Calculated properties

Compound; Space group; Case; Functional; Result
Au2BiSb3; R-3; -; HSE06; calculated electronic band gap 0.00 eV
Tl2GaNp3O12; C2/m; -; r2SCAN; total spin moment (SOC included) 0.06 μB per formula unit
FrLi2I3; P-4m2; -; r2SCAN + SOC; "valence-band spin splitting 9 meV; valence-band spin-splitting constant 0.14 eV Å; spin splitting Δ_CB 0.00 meV"
Mn(H₂PO₄)₂·2H₂O; P2₁/c, #14; (100) surface, top layer half a layer of O, then H, from the bulk band edges; HSE06; surface ionisation energy 7.89 eV